Calculated properties

| Crystal | Symmetry | System | Method | Result |
|---|---|---|---|---|
| tetragonal La₄RuAg₃ | P4/mmm, No. 123 | - | DFT (r2SCAN) | energy above the convex hull 68 meV/atom; cohesive energy of the solid 4.07 eV per atom; total density of states (TDOS) at EF 0.84 per eV per atom; bare Sommerfeld coefficient 15.92 mJ/(mol K²); mass density 7.74 g/cm³ |
| hexagonal ordered W₀.₅Mo₀.₅S₂ | P6̄m2, No. 187 | - | r2SCAN+rVV10 | constant-volume heat capacity at 50 K 8.4 J/(mol K); constant-volume heat capacity at 100 K 25.2 J/(mol K); constant-volume heat capacity at 200 K 51.6 J/(mol K); constant-volume heat capacity at 298 K 62.7 J/(mol K); constant-volume heat capacity at 600 K 71.4 J/(mol K); constant-volume heat capacity at 1000 K 73.5 J/(mol K) |
| orthorhombic CaPdPtAl₅ | Imm2, No. 44 | - | DFT (r2SCAN) | energy above the convex hull 60 meV/atom; cohesive energy of the solid 4.48 eV per atom; total density of states (TDOS) at EF 0.28 per eV per atom; bare Sommerfeld coefficient 5.36 mJ/(mol K²); mass density 5.43 g/cm³; SOC-corrected formation energy -0.752 eV per atom |
| rhombohedral Ni₃InSnS₂ | R3̄m, No. 166 | ε_biax = +1.5% in the (0001) plane | PBEsol+DMFT | γel 7.721 mJ/(mol K²) |
| tetragonal MgCuGe | P4/nmm, No. 129 | - | DFT (r2SCAN) | energy above the convex hull 7 meV/atom; cohesive energy of the solid 3.35 eV per atom; total density of states (TDOS) at EF 0.28 per eV per atom; bare Sommerfeld coefficient 1.98 mJ/(mol K²); mass density 5.43 g/cm³ |
| triclinic Mn₃O₅ | P1̄, No. 2 | - | r2SCAN+U | energy above the convex hull 38 meV/atom; total density of states (TDOS) at EF 0.24 per eV per atom; bare Sommerfeld coefficient 4.56 mJ/(mol K²); mass density 4.91 g/cm³ |
| rhombohedral Ni₃Au₂Ga₂ | R3̄m, No. 166 | - | DFT (r2SCAN) | energy above the convex hull 81 meV/atom; cohesive energy of the solid 3.97 eV per atom; total density of states (TDOS) at EF 0.54 per eV per atom; bare Sommerfeld coefficient 8.89 mJ/(mol K²); mass density 12.1 g/cm³; SOC-corrected formation energy -0.194 eV per atom |
| orthorhombic Sc₂FeC₂ | Pnma, No. 62 | - | DFT (r2SCAN) | energy above the convex hull 70 meV/atom; cohesive energy of the solid 6.00 eV per atom; total density of states (TDOS) at EF 0.35 per eV per atom; bare Sommerfeld coefficient 4.10 mJ/(mol K²); mass density 4.37 g/cm³ |